compound, symmetry, method, result
K2WO3, Immm, r2SCAN+rVV10, conventional cell volume (12 atoms) 187.1 Å³
EuSc3O5, Cmcm, r²SCAN, conventional cell volume 439.6 Å³; number of formula units Z 4
Na4Be3O5, C2/c, r²SCAN, conventional cell volume 535.2 Å³; number of atoms in the cell 48
Al2W5, R-3m, PET-OMat-S (machine-learned potential), conventional cell volume (hexagonal axes) 333.3 Å³; number of atoms in the cell 21; volume per atom 15.87 Å³
Ca10Ti9H4O26, Pm, r²SCAN, conventional cell volume (49 atoms) 562.5 Å³
TlSbTeO6, P312, r²SCAN, conventional cell volume (9 atoms) 150.5 Å³
Ta2NbSiC4, P3m1, HSE06, conventional cell volume (Z = 1) 104.5 Å³
MnRhZn6, Fm-3m, r²SCAN, conventional cell volume (32 atoms) 436.7 Å³; volume per atom 13.65 Å³
Mg4SnGeSi2N8, P1, MACE-MPA-0 (machine-learned potential), conventional cell volume 192.8 Å³; number of formula units Z 1
Ta2NbWO6, R3, r²SCAN, "conventional cell volume (hexagonal axes, 30 atoms) 337.8 Å³"
S, R-3m, HSE06+D3(BJ), "conventional cell volume (hexagonal axes, 6 atoms) 119.7 Å³; volume per atom 19.94 Å³"
YInS3, Cmc21, rev-vdW-DF2, conventional cell volume 515.4 Å³; number of atoms in the cell 20
Na2Tl3Br5, C2/m, GGA-PBEsol, conventional cell volume 629.7 Å³; number of formula units Z 2
Nb3Sb, Pm-3n, AM05, conventional cell volume 144.4 Å³; number of atoms in the cell 8
Ba2HfTiO6, P4mm, r²SCAN, conventional cell volume (10 atoms) 138.0 Å³
LaAuO, R-3m, MACE-MPA-0 (machine-learned potential), conventional cell volume (hexagonal axes) 387.2 Å³; number of atoms in the cell 18